DFT results

Compound  Space group  Functional  Energy above hull [meV/atom]  Cohesive energy [eV/atom]  Density [g/cm³]  Formation energy with spin-orbit coupling [eV/atom]
CsKPo  P4/nmm  r2SCAN+rVV10  22  2.50  4.30  -1.050
Cs2PtC2  P-3m1  r2SCAN meta-GGA  0.0  4.63  5.51  -0.156